Simulation summary

PBEsol+DMFT run on tetragonal CoPt₇ (space group I4/mmm, tetragonal) finished: largest lasting moment of a d shell in the paramagnet = 1.789 μB, largest instantaneous moment of a d shell = 2.003 μB, mass enhancement of the quasiparticles = 2.425